DFT (r2SCAN) run on beryllium tungstate (BeWO4) in F-43m finished: theoretical Eg = 5.2 eV
DFT (r2SCAN) run on Sm3Tl5 in Cmcm finished: volume = 28 Å³/atom
PBE+D3(BJ) run on VSe2 in P-3m1, sheet, 1 layer (remark: not the ground state) finished: cleavage energy Ecl = 0.6 J/m^2
SevenNet-0 (machine-learned potential) run on Li2ZrTeO6 in R3, +0.8% biaxial strain in the (0001) plane finished: elastic strain energy = 0.912 meV/atom, average in-plane stress (tensile positive) = 1.617 GPa